[r2SCAN meta-GGA] Y2IrPd3In2 [P3m1]: energy above the convex hull = 47 meV/atom, cohesive energy = 4.86 eV/atom, D(EF) = 0.53 per eV per atom, bare electronic specific heat coefficient γ = 10.08 mJ/(mol K²), crystal density = 9.52 g/cm^3, formation energy per atom including spin-orbit coupling = -0.794 eV/atom
[r2SCAN meta-GGA] chromium tetraphosphide (CrP4) [Cc]: energy above the convex hull = 0.0 meV/atom, cohesive energy = 3.72 eV/atom, D(EF) = 0.24 per eV per atom, bare electronic specific heat coefficient γ = 2.85 mJ/(mol K²), crystal density = 3.72 g/cm^3